Compound, Space group, Method, Result
AlB2-type ZrB2, -, TM, volume of the conventional unit cell (3 atoms) 30.39 Å³
chalcopyrite AgInSe2, I-42d, PET-OMat-S (machine-learned potential), volume of the conventional unit cell (Z = 4) 463.7 Å³
intermetallic HfFe2, Fd-3m, MACE-MPA-0 (machine-learned potential), volume of the conventional unit cell 343.9 Å³; number of atoms in the cell 24; volume per atom 14.33 Å³
Sc2RuFeO6 (scandium ruthenium iron oxide), R3, DFT (PBEsol), volume of the conventional unit cell (hexagonal axes) 323.7 Å³; number of atoms in the cell 30
CSi2, P-3m1, DFT (PBEsol), volume of the conventional unit cell 76.21 Å³; number of atoms in the cell 6; volume per atom 12.70 Å³
Sc2NiSe, Cmcm, r2SCAN meta-GGA, volume of the conventional unit cell 297.0 Å³; number of atoms in the cell 16; volume per atom 18.56 Å³
BaN2 (barium nitride), C2/c, HSEsol, volume of the conventional unit cell 213.0 Å³; number of atoms in the cell 12; volume per atom 17.75 Å³
La4SbTeS2, Imma, r²SCAN+rVV10, volume of the conventional unit cell (32 atoms) 945.6 Å³